First-principles data

| compound | symmetry | functional | result |
|---|---|---|---|
| La3Zn2In4 | No. 12 | r2SCAN | magnetisation 0.029 T; spin polarisation at Fermi level 11 % |
| Hf2TiFe3 | P4/mmm | r2SCAN | magnetisation 0.030 T; spin polarisation at Fermi level 39 % |
| ordered Zr0.5Ti0.5Mn | No. 123 | r2SCAN | magnetisation 0.68 T; spin polarisation at Fermi level -40 % |
| NaHg2UCl6 | No. 225 | r²SCAN+U | magnetisation 0.037 T |
| Y3MnO7 | C2221 | r²SCAN+U | magnetisation 0.34 T |
| Cs2KPa3S8 | Cm | r²SCAN+rVV10 | magnetisation 0.049 T; spin polarisation at Fermi level 100 % |
| Sc4FeAl3 | No. 123 | r2SCAN | magnetisation 0.079 T; spin polarisation at Fermi level -17 % |
| LaMnAuGe2 | No. 119 | r2SCAN | magnetisation 0.47 T; spin polarisation at Fermi level -37 % |
| RaSrCrAmO6 | C2/c | r²SCAN+U | magnetisation 0.083 T |
| RbTl2CuCl5 | No. 140 | r²SCAN+rVV10 | magnetisation 0.048 T; spin polarisation at Fermi level -86 % |
| RbTi2Br8 | No. 2 | r²SCAN+U+rVV10 | magnetisation 0.031 T; spin polarisation at Fermi level 100 % |
| BaMn3Fe3O11 | No. 63 | r²SCAN+U | magnetisation 0.30 T |
| Ti8Co3Al4 | No. 115 | r2SCAN | magnetisation 0.26 T; spin polarisation at Fermi level -7 % |
| Mn4Co3 | No. 148 | r2SCAN | magnetisation 1.83 T; spin polarisation at Fermi level 85 % |
| Sr2TcH6 | No. 225 | r2SCAN | magnetisation 0.10 T |
| AgRhF5 | C2/c | r2SCAN | magnetisation 0.12 T; spin polarisation at Fermi level -100 % |
| La2MgNi16 | R3m | r2SCAN | magnetisation 0.33 T; spin polarisation at Fermi level -67 % |
| Sr3Al2SnO9 | No. 164 | r2SCAN | magnetisation 0.13 T; spin polarisation at Fermi level -89 % |
| CuCoMnO4 | No. 91 | r²SCAN+U | magnetisation 0.51 T |
| Ba5Cu2 | No. 15 | r2SCAN | magnetisation 0.028 T; spin polarisation at Fermi level 9 % |
| Nb3CrMn8 | No. 8 | r2SCAN | magnetisation 0.59 T; spin polarisation at Fermi level 16 % |
| Y2NiRh3 | No. 194 | r2SCAN | magnetisation 0.098 T; spin polarisation at Fermi level -20 % |
| Ni15CuSn4 | No. 123 | r2SCAN | magnetisation 0.15 T; spin polarisation at Fermi level -61 % |
| HgPuO4 | No. 14 | r²SCAN+U | magnetisation 0.23 T |
| TlCu2ZrF8 | No. 12 | r²SCAN+U | magnetisation 0.060 T; spin polarisation at Fermi level -100 % |
| Nb4FeP | No. 124 | r2SCAN | magnetisation 0.16 T; spin polarisation at Fermi level -1 % |
| Fe2Co3Pt2 | No. 12 | r2SCAN | magnetisation 1.62 T; spin polarisation at Fermi level -51 % |
| UPu2F8 | No. 12 | r²SCAN+U | magnetisation 0.81 T; spin polarisation at Fermi level 100 % |
| Ca12As5N2 | No. 12 | r²SCAN+rVV10 | magnetisation 0.065 T; spin polarisation at Fermi level 89 % |
| SrAg2InF8 | P-1 | r2SCAN | magnetisation 0.068 T |
| Y2Ga | No. 59 | r2SCAN | magnetisation 0.14 T; spin polarisation at Fermi level 59 % |
| LiAc2PtO6 | No. 14 | r2SCAN | magnetisation 0.092 T; spin polarisation at Fermi level -99 % |